tetragonal V2CrMn (space group No. 123) | DFT-HSE06 | unit-cell volume: 46.67 Å³ | number of atoms in the cell: 4
triclinic Pt5Sn (space group No. 2) | PET-OMat-S (machine-learned potential) | unit-cell volume (6 atoms): 98.11 Å³
W2MoSi6 (space group C222) | DFT-PBEsol | unit-cell volume (Z = 2): 239.0 Å³
hexagonal MoRuSi (space group No. 187) | DFT-r2SCAN | unit-cell volume: 41.73 Å³ | number of atoms in the cell: 3
K2Hg3Si2S8 (space group C2) | r2SCAN+rVV10 | unit-cell volume: 746.7 Å³ | number of formula units Z: 2 | volume per atom: 24.89 Å³
zinc-blende ZnTe | DFT-PBE | unit-cell volume: 236.5 Å³ | number of formula units Z: 4 | volume per atom: 29.56 Å³
trigonal WAlN2 (space group No. 156) | DFT-PBE | unit-cell volume: 45.12 Å³ | number of formula units Z: 1 | volume per atom: 11.28 Å³
SrZn2GaGe (space group Fmm2) | DFT-PBEsol | unit-cell volume: 391.5 Å³ | number of atoms in the cell: 20
tetragonal SrC2 (space group No. 139) | PET-OMAD-S (machine-learned potential) | unit-cell volume (Z = 2): 110.6 Å³ | volume per atom: 18.43 Å³
CaCuO(PO4) (space group C2/c) | DFT-r2SCAN | unit-cell volume (32 atoms): 361.6 Å³
monoclinic Ba2SrWO6 (space group No. 12) | DFT-PBEsol | unit-cell volume (20 atoms): 312.4 Å³
rhombohedral CoAuGa2Al2 (space group No. 166) | DFT-r2SCAN | unit-cell volume (hexagonal axes, Z = 3): 299.2 Å³ | volume per atom: 16.62 Å³
trigonal Cs3CaZn2F9 (space group No. 164) | DFT-r2SCAN | unit-cell volume (Z = 1): 240.0 Å³
monoclinic Cs2InSb (space group No. 11) | DFT-PBEsol | unit-cell volume: 376.7 Å³ | number of atoms in the cell: 8
Co2GeO4 (space group Fd-3m) | DFT-PBEsol | unit-cell volume: 559.7 Å³ | number of formula units Z: 8
monoclinic AgInSTe (space group No. 9) | MACE-MPA-0 (machine-learned potential) | unit-cell volume: 478.6 Å³ | number of atoms in the cell: 16 | volume per atom: 29.91 Å³
Cd4AlVO8 (space group P2/m) | RPBE | unit-cell volume (Z = 1): 173.3 Å³
hexagonal ZrS (space group No. 189) | DFT-HSE06 | unit-cell volume: 117.0 Å³ | number of formula units Z: 3 | volume per atom: 19.50 Å³
orthorhombic CsRbAuP (space group No. 40) | DFT-r2SCAN | unit-cell volume: 534.6 Å³ | number of atoms in the cell: 16
tetragonal Cs2BeCo2Te4 (space group No. 134) | r2SCAN+rVV10 | unit-cell volume (18 atoms): 568.8 Å³
orthorhombic La2NiPdMn2Ge4 (space group No. 21) | HISS (remark: doubtful) | unit-cell volume (20 atoms): 383.7 Å³
tetragonal Ca2Au2SeTeF2 (space group No. 99) | vdW-DF | unit-cell volume: 170.0 Å³ | number of atoms in the cell: 8 | volume per atom: 21.25 Å³
trigonal NbZr2O6 (space group No. 164) | WC | unit-cell volume (9 atoms): 96.09 Å³
Ba3Sc2Ir2O12 (space group Pn-3m) | DFT-r2SCAN | unit-cell volume: 526.3 Å³ | number of formula units Z: 2